Calculated properties

r2SCAN gives double perovskite Ba$_2$InTaO$_6$ a maximum directional lattice thermal conductivity at 300 K from the Boltzmann transport equation with r2SCAN of 6.63 W/mK. r2SCAN predicts that MgTiN2 (space group R-3m) has a modulus of rigidity (G) of 170 GPa, a modulus of elasticity in tension of 405 GPa, a Poisson coefficient of 0.19, a ρ of 4.26 g cm⁻³, a bulk modulus of elasticity of 217 GPa and a universal anisotropy index (5G_V/G$_R$ + K$_V$/K$_R$ − 6) of 0.24. r2SCAN gives Sr$_8$In$_2$Ge (space group C2/m, no. 12) a NN Sr–Ge separation of 3.29 Å and a NN Sr–In separation of 3.38 Å. r²SCAN+U predicts that Sr2ErMoO6 (space group P21/c) (remark: without LO-TO splitting) has a maximum zone-center phonon frequency (no LO-TO splitting) of 790 cm⁻¹. r2SCAN predicts that Pb$_2$ZnSeTe$_2$ (space group I$\bar{4}$m2, no. 119) has a lowest zone-center optical phonon frequency (negative if imaginary) of -33.93 cm⁻¹. PBEsol predicts that Sc$_2$Rh$_3$Ge$_5$ (space group C2/c, no. 15) has a modulus of rigidity (G) of 46 GPa and a modulus of elasticity in tension of 126 GPa. PET-MAD-S 1.6 (machine-learned potential) gives Ta$_4$AuC$_2$As (space group P$\bar{6}$m2, no. 187) (-1.6% (0001) biaxial strain) an E$_{strained}$ − E$_{unstrained}$ of 4.895 meV/atom and an average in-plane stress (tensile positive) of -3.410 GPa. r2SCAN predicts that CaNi$_4$Si$_4$ (space group I4/m, no. 87) has a bulk elastic modulus of 138 GPa. r²SCAN+rVV10 predicts that non-crystalline Sn$_{0.65}$In$_{0.26}$Al$_{0.09}$O$_x$ (remark: a learned potential made the glass) has a mass density of 6.40 g cm⁻³. r2SCAN gives CaO$_2$ (space group I4/mmm, no. 139) an average Bader volume of Ca of 11.1 Å^3 and an average Bader volume of O of 12.4 Å^3. HSE06 gives Ni$_3$CuInBi (space group P$\bar{6}$m2, no. 187) (remark: without LO-TO splitting) a maximum zone-center phonon frequency (no LO-TO splitting) of 216 cm⁻¹. r2SCAN gives the (21-31) surface of Pd2H3 (space group R-3c) a surface energy per unit area of 0.49 J/m². PBEsol predicts that Ti$_4$ZrN$_4$ (space group I4/m, no. 87) (using the Hf$_4$ZrN$_4$ cell parameters) (remark: without LO-TO splitting) has a maximum zone-center phonon frequency (no LO-TO splitting) of 478 cm⁻¹. r²SCAN+rVV10 with HSE06 band edges predicts that a cubic CdS(110)/inverse perovskite K$_3$AuO(110) stack has a valence band lineup (CdS measured from K$_3$AuO) of -1.42 eV and a conduction band lineup (CdS measured from K$_3$AuO) of -0.72 eV. r²SCAN+U gives Fe$_5$Nb(PO$_4$)$_6$ (space group R3, no. 146) a ρ of 3.52 g cm⁻³ and a signed distance to the hull of all other phases (positive above) of 26 meV/atom. HSE06 gives CdMoO2(PO4) (space group P21/c) a theoretical direct gap E$_g$^dir of 3.18 eV. r2SCAN gives the (1 0 0) facet of Pd$_5$SnP (space group P4/mmm, no. 123) (terminated by a half-occupied layer of Pd$_2$Sn over Pd$_3$P) a surface relaxation Δz of the outer Pd atoms (relative to the slab center, outward positive) of -0.19 Å and a surface relaxation Δz of the outer Sn atoms (relative to the slab center, outward positive) of -0.10 Å. r2SCAN predicts that Gd2OsB6 (space group Pbam) has an absolute value of the spin moment μ$_S$ at the Gd site (SOC included) of 6.93 Bohr magnetons and a net μ$_{spin}$ (SOC) of 13.97 μB per formula unit. r²SCAN+rVV10 and r²SCAN gives BiIn2S4 (space group P4/nnc) an electron Fröhlich parameter α$_e$ of 1.24, a polaron binding energy for electrons of 36 meV, an electron effective mass including polaronic renormalisation of 0.51 m_0, an α$_h$ of 2.58, a hole-polaron binding energy E$_b$ of 77 meV and a mean energy of the longitudinal polar phonons of 29 meV. r2SCAN gives Ag2Se2O7 (space group C2/m) a V$_{zz}$ at the Ag nucleus of -3.08 ×10²¹ V/m², an electric field gradient asymmetry η at the silver nucleus of 0.87, a V$_{zz}$ at the Se nucleus of 16.8 ×10²¹ V/m² and an electric field gradient asymmetry η at the selenium nucleus of 0.02. r²SCAN+U gives ZnFe(CO3)2 (space group P-1) (at 600 K) a median heat-carrier MFP of 5.5 nm, a κ-weighted median phonon speed of 3.2 km s⁻¹ and a median relaxation time of heat-carrying phonons of 1.6 ps. r²SCAN+rVV10 predicts that a tetragonal TaP(101)/hexagonal AlN(10$\bar{1}$0) junction (remark: this method failed a lab check: work of separation) has an interfacial work of separation of 1.95 J/m². r²SCAN+rVV10 predicts that the (20-1) surface of alacranite (As8S9) (space group P2/c) has a surface energy per unit area of 0.19 J/m². PBEsol gives Mg$_2$AgInSe$_4$ (space group I$\bar{4}$2m, no. 121) (under 2 GPa pressure) (remark: doubtful) a ⟨ε$_∞$⟩ of 6.670 and a long-wavelength index of refraction (isotropic average) of 2.583. r²SCAN shifted to the HSE06 gap predicts that Th$_2$Np$_2$N$_7$ (space group Fd$\bar{3}$m, no. 227) has an α$_{dir}$(589 nm) of 5.9 per μm and an ideal PCE at 0.5 μm absorber thickness (direct transitions only) of 16.8 %. r2SCAN predicts that Zn$_2$MnAl$_3$S$_8$ (space group R$\bar{3}$m, no. 166) has a volume per atom of 18.1 Å^3/atom. r²SCAN shifted to the HSE06 gap predicts that Cs$_3$Mo$_2$O$_7$Br (space group P6$_3$/mmc, no. 194) has an ordinary refractive index at 589 nm of 1.89 and a refractive index for 589 nm light polarised parallel to the c-axis of 1.81. r²SCAN+rVV10 shifted to the HSE06 gap predicts that Cs$_4$IO$_5$ (space group I4, no. 79) has a theoretical onset–gap separation (E$_{onset}$ − E$_{gap}$) of 1.45 eV, a direct absorption onset at α = 10 μm⁻¹ of 3.56 eV, an α$_{dir}$(589 nm) of 0.00 per μm and an ideal PCE at 0.5 μm absorber thickness (direct transitions only) of 1.8 %. r²SCAN+rVV10 predicts that Ni(111) on Ca-ended CaZrO3(010) (orthorhombic perovskite structure) (remark: this method failed a lab check: a work of adhesion's change between two substrates) has an interfacial work of separation of 1.46 J/m², an adhesion work (no more than twice the surface energy of the metal) of 1.46 J/m² and a wetting angle of 114 °. BEEF-vdW gives NaCaLuH6 (space group P-6) (-0.8% biaxial strain in the (11-20) plane) an electron effective mass m* of 1.09 m_0. r2SCAN predicts that InGaAs$_2$(001) contacted by Ta$_2$B has an interfacial energy per unit area (γ$_{int}$) of 1.44 J/m². r2SCAN gives CaMnCuC (space group P4/nmm, no. 129) (remark: metallic, and in good metals electrons carry most of the heat) a ratio of bulk to shear moduli (K/G) of 2.19, a longitudinal elastic wave velocity (v$_l$) of 5.46 km s⁻¹, a transverse sound velocity of 2.91 km s⁻¹, a mean sound speed of 3.25 km s⁻¹, a Θ$_D$ of 394 K and a minimum phonon thermal conductivity of 1.0 W/mK.